Computed values

1. NbGa$_{3}$B$_{2}$ (P3m1, trigonal): r2SCAN net magnetic moment 0.00 μB per formula unit
2. CuZn (Cmmm, orthorhombic): r2SCAN total magnetic moment 0.00 μB/formula unit
3. cubic Laves phase ZrCo$_{2}$: PBEsol magnetic moment per formula unit 0.00 μB
4. Ta$_{2}$WMoCo$_{8}$ (P3m1, trigonal): r2SCAN (remark: another spin order may be lower) total moment μ$_{tot}$ 14.18 μB per formula unit
5. Na$_{12}$Nb$_{4}$O$_{15}$(O$_{2}$) (Cm, monoclinic): HSE06 magnetic moment 0.00 μB/formula unit
6. Y$_{3}$GaS$_{6}$ (Cmc2$_{1}$, orthorhombic): r2SCAN magnetic moment 0.00 μB per formula unit
7. KErSe$_{2}$ (R$\bar{3}$m, rhombohedral): PBE (remark: 4f moments left out) magnetic moment 0.00 μB per formula unit
8. Gd$_{7}$TaV$_{7}$O$_{29}$(BO$_{3}$) (Cm, monoclinic): HSE06 (remark: the magnetic order is undecided) magnetic moment 7.00 μB/formula unit
9. Y$_{4}$Ni$_{3}$Sn$_{4}$ (R3, rhombohedral): r2SCAN total magnetic moment 0.00 μB per formula unit
10. Li$_{2}$CdSiTe$_{4}$ (I$\bar{4}$2m, tetragonal): r2SCAN+rVV10 magnetic moment 0.00 μB per formula unit
11. Ag2MnF5 (C2/c): PBE+U net moment per formula unit 0.00 μB
12. NaBaVF$_{6}$ (P312, trigonal): PBEsol magnetic moment per formula unit 2.00 μB
13. vanadyl hydroxide (VO(OH)$_{2}$) (C2/c, monoclinic): r2SCAN+rVV10 net moment per formula unit 0.00 μB
14. Pt3Sc2S6 (C2/m): r2SCAN+D4 total moment μ$_{tot}$ 0.00 μB per formula unit
15. CdCoVO4 (Imma): r2SCAN magnetic moment 0.00 μB per formula unit
16. MgPtSi (Imm2, orthorhombic): r2SCAN magnetic moment per formula unit 0.00 μB
17. Li$_{4}$Ni$_{3}$Cu$_{9}$ (R32, rhombohedral): r2SCAN magnetic moment 0.00 μB/formula unit
18. Rb$_{4}$Pd$_{2}$PoSe$_{2}$S (Pmm2, orthorhombic): vdW-DF3-opt2 total moment μ$_{tot}$ 0.00 μB per formula unit
19. TiVO$_{3}$ (R3c, rhombohedral): HSE06 (remark: not the ground state) total magnetic moment 3.00 μB per formula unit
20. Hf$_{3}$Rh$_{2}$Pb$_{2}$ (I4/mmm, tetragonal): r2SCAN (remark: the magnetic order is undecided) net magnetic moment 0.3 μB per formula unit
21. Cd$_{2}$Mn$_{2}$SSe$_{3}$ (P1, triclinic): r2SCAN net magnetic moment 0.00 μB per formula unit
22. C$_{22}$H$_{26}$Br$_{2}$CuN$_{2}$O$_{4}$ (P$\bar{1}$, triclinic): r2SCAN+rVV10 magnetic moment 1.00 μB/formula unit
23. Ni2Co(PO4)2 (P21/c): r2SCAN+U (remark: the magnetic order is undecided) magnetic moment 3.00 μB/formula unit
24. Au4OF2 (I-42d): r2SCAN+rVV10 magnetic moment 0.00 μB/formula unit